Computed values

ab initio molecular dynamics (r²SCAN, at a learned potential's melting point) gives Y5Ni2 (C2/c, no. 15) (temperature: melting, phases: both) a V_solid at the calculated melting point T_m (ab initio MD) of 26.72 Å³ per atom.